{"compound": "GaAs(111)B on an AlP(111)A substrate, lattice match 3", "method": "r²SCAN+rVV10", "separation work [J m-2]": 2.53, "minimum distance across the interface [angstrom]": 2.36}